Simulation summary

crystal & space group & theory & Ce–Se nearest-neighbor distance [Å] & Na–Se nearest-neighbor distance [Å] & Pb–Se nearest-neighbor distance [Å] \\
\hline
monoclinic Na₂PbCeSe₄ & P2/m, #10 & r2SCAN+rVV10 & 2.82 & 2.96 & 3.02 \\